First-principles data

formula & space group & functional & maximum co-polarised NLO coefficient d in the static limit [pm/V] & powder average of the second-order non-linear coefficient d at zero frequency [pm/V] \\
\hline
monoclinic silicon disulfide & No. 14 & the static χ⁽²⁾, static, by perturbation theory & 0.00 & 0.00 \\